r2SCAN+rVV10 gives In<sub>19.6</sub>Si<sub>11.8</sub>Zn<sub>7.8</sub>O<sub>60.8</sub> glass (remark: a learned potential made the glass; this method failed its lab check; its conductivities tend to be low) a 100 K thermal conductivity by the Allen-Feldman (AF) method of 0.387 W/(m·K), a 150 K thermal conductivity by the Allen-Feldman (AF) method of 0.493 W/(m·K), a 200 K thermal conductivity by the Allen-Feldman (AF) method of 0.562 W/(m·K), a 250 K thermal conductivity by the Allen-Feldman (AF) method of 0.609 W/(m·K), a 400 K thermal conductivity by the Allen-Feldman (AF) method of 0.685 W/(m·K) and a 500 K thermal conductivity by the Allen-Feldman (AF) method of 0.710 W/(m·K). r2SCAN+rVV10 predicts that Ti<sub>17</sub>Ta<sub>11.5</sub>Al<sub>3.5</sub>O<sub>68</sub> glass (remark: a learned potential made the glass; this method failed its lab check; its conductivities tend to be low) has a 600 K thermal conductivity by the Allen-Feldman (AF) method of 1.03 W/(m·K). r2SCAN+rVV10 gives germanium-antimony-tellurium-selenium glass (29 at.% Ge, 19 at.% Sb, 23 at.% Te and 29 at.% Se) (remark: a learned potential made the glass; this method failed its lab check; its conductivities tend to be low) a 600 K thermal conductivity by the Allen-Feldman (AF) method of 0.159 W/(m·K). r2SCAN+rVV10 predicts that Si<sub>24.2</sub>Ge<sub>5.1</sub>Al<sub>4.8</sub>O<sub>65.9</sub> glass (remark: a learned potential made the glass; this method failed its lab check; its conductivities tend to be low) has a 100 K thermal conductivity by the Allen-Feldman (AF) method of 0.439 W/(m·K), a 150 K thermal conductivity by the Allen-Feldman (AF) method of 0.587 W/(m·K), a 200 K thermal conductivity by the Allen-Feldman (AF) method of 0.687 W/(m·K), a 250 K thermal conductivity by the Allen-Feldman (AF) method of 0.759 W/(m·K), a 400 K thermal conductivity by the Allen-Feldman (AF) method of 0.887 W/(m·K) and a 500 K thermal conductivity by the Allen-Feldman (AF) method of 0.934 W/(m·K). r2SCAN+rVV10 gives amorphous Hf64Si30Ti6 oxide (remark: a learned potential made the glass; this method failed its lab check; its conductivities tend to be low) a 600 K thermal conductivity by the Allen-Feldman (AF) method of 0.796 W/(m·K). r2SCAN+rVV10 gives Al<sub>22.1</sub>Si<sub>11.7</sub>Na<sub>6.4</sub>O<sub>59.8</sub> glass (remark: a learned potential made the glass; this method failed its lab check; its conductivities tend to be low) a 600 K thermal conductivity by the Allen-Feldman (AF) method of 1.21 W/(m·K). r2SCAN+rVV10 predicts that arsenic-tellurium-selenium-sulfur glass (16 at.% As, 10 at.% Te, 48 at.% Se and 26 at.% S) (remark: a learned potential made the glass; this method failed its lab check; its conductivities tend to be low) has a 100 K thermal conductivity by the Allen-Feldman (AF) method of 0.125 W/(m·K), a 150 K thermal conductivity by the Allen-Feldman (AF) method of 0.130 W/(m·K), a 200 K thermal conductivity by the Allen-Feldman (AF) method of 0.132 W/(m·K), a 250 K thermal conductivity by the Allen-Feldman (AF) method of 0.134 W/(m·K), a 400 K thermal conductivity by the Allen-Feldman (AF) method of 0.135 W/(m·K) and a 500 K thermal conductivity by the Allen-Feldman (AF) method of 0.135 W/(m·K). r2SCAN+rVV10 predicts that Nb<sub>12.3</sub>La<sub>12</sub>Hf<sub>9</sub>O<sub>66.7</sub> glass (remark: a learned potential made the glass; this method failed its lab check; its conductivities tend to be low) has a 600 K thermal conductivity by the Allen-Feldman (AF) method of 0.868 W/(m·K). r2SCAN+rVV10 predicts that amorphous Hf56Y34Ta10 oxide (remark: a learned potential made the glass; this method failed its lab check; its conductivities tend to be low) has a 100 K thermal conductivity by the Allen-Feldman (AF) method of 0.426 W/(m·K), a 150 K thermal conductivity by the Allen-Feldman (AF) method of 0.584 W/(m·K), a 200 K thermal conductivity by the Allen-Feldman (AF) method of 0.699 W/(m·K), a 250 K thermal conductivity by the Allen-Feldman (AF) method of 0.781 W/(m·K), a 400 K thermal conductivity by the Allen-Feldman (AF) method of 0.911 W/(m·K) and a 500 K thermal conductivity by the Allen-Feldman (AF) method of 0.950 W/(m·K). r2SCAN+rVV10 predicts that germanium-arsenic-tellurium glass (17 at.% Ge, 10 at.% As and 73 at.% Te) (remark: a learned potential made the glass; this method failed its lab check; its conductivities tend to be low) has a 100 K thermal conductivity by the Allen-Feldman (AF) method of 0.117 W/(m·K), a 150 K thermal conductivity by the Allen-Feldman (AF) method of 0.121 W/(m·K), a 200 K thermal conductivity by the Allen-Feldman (AF) method of 0.122 W/(m·K), a 250 K thermal conductivity by the Allen-Feldman (AF) method of 0.123 W/(m·K), a 400 K thermal conductivity by the Allen-Feldman (AF) method of 0.124 W/(m·K) and a 500 K thermal conductivity by the Allen-Feldman (AF) method of 0.124 W/(m·K). r2SCAN+rVV10 gives amorphous Ge50S25Se25 (remark: a learned potential made the glass; this method failed its lab check; its conductivities tend to be low) a 100 K thermal conductivity by the Allen-Feldman (AF) method of 0.192 W/(m·K), a 150 K thermal conductivity by the Allen-Feldman (AF) method of 0.210 W/(m·K), a 200 K thermal conductivity by the Allen-Feldman (AF) method of 0.218 W/(m·K), a 250 K thermal conductivity by the Allen-Feldman (AF) method of 0.222 W/(m·K), a 400 K thermal conductivity by the Allen-Feldman (AF) method of 0.227 W/(m·K) and a 500 K thermal conductivity by the Allen-Feldman (AF) method of 0.228 W/(m·K). r2SCAN+rVV10 predicts that Al<sub>16.6</sub>Si<sub>16.6</sub>Ca<sub>8.3</sub>O<sub>42</sub>N<sub>16.4</sub> glass (remark: a learned potential made the glass; this method failed its lab check; its conductivities tend to be low) has a 100 K thermal conductivity by the Allen-Feldman (AF) method of 0.468 W/(m·K), a 150 K thermal conductivity by the Allen-Feldman (AF) method of 0.686 W/(m·K), a 200 K thermal conductivity by the Allen-Feldman (AF) method of 0.842 W/(m·K), a 250 K thermal conductivity by the Allen-Feldman (AF) method of 0.953 W/(m·K), a 400 K thermal conductivity by the Allen-Feldman (AF) method of 1.14 W/(m·K) and a 500 K thermal conductivity by the Allen-Feldman (AF) method of 1.21 W/(m·K).